Simulation summary

| formula | space group | case | functional | remark | result |
|---|---|---|---|---|---|
| C14H10Cl4 | #4 | - | r2SCAN+rVV10 | - | distance to the convex hull 177 meV atom⁻¹; atomisation energy per atom 4.95 eV per atom; density ρ 1.63 g/cc |
| Cl4F2TcTl2 | #12 | - | r2SCAN+rVV10 | - | Vzz(Cl) 13.2 ×10²¹ V/m²; η of the EFG at Cl 0.26; absolute value of eQV_zz/h at the chlorine nucleus 26.2 MHz; highest zero-field quadrupole resonance frequency of the Cl nuclei 13.2 MHz; Vzz(F) 11.5 ×10²¹ V/m²; η of the EFG at F 0.14 |
| C24H28LiN8S4Sm | #82 | - | r2SCAN+rVV10 shifted to the HSE06 gap | 4f levels left out | direct absorption onset at α = 1 μm⁻¹ 3.58 eV; calculated onset energy in excess of the band gap Eg 0.24 eV; direct absorption onset at α = 10 μm⁻¹ 3.95 eV; 589 nm absorption coefficient due to k-conserving transitions 0.00 per μm; ideal solar conversion efficiency of a 0.5 micron thick PV cell without phonon-assisted absorption 1.1 % |
| As4BeMgSn2 | #121 | - | SCAN | - | cell volume per atom 25 Å³ per atom |
| Ba4Mn3O10 | Cmce | O migration by the vacancy mechanism, charge: -2, path: the easiest | r2SCAN+U on a learned potential's paths | - | migration barrier Em 0.59 eV |
| Br6CoCuRb2 | #2 | - | r2SCAN+U+rVV10 | - | site-resolved magnetic moment (Cu) -0.43 Bohr magnetons; site-resolved magnetic moment (Co) 2.58 Bohr magnetons |
| As4Ba4Sn | #137 | - | r2SCAN+rVV10 | - | shear modulus 19.3 GPa; elastic modulus (E) 49.7 GPa; Poisson's ratio 0.29; density ρ 5.10 g/cc; bulk modulus 39.6 GPa; universal anisotropy 0.35 |
| Fe11O16 | #20 | - | r2SCAN+U | - | magnetic moment per atom 0.5 Bohr magnetons per atom |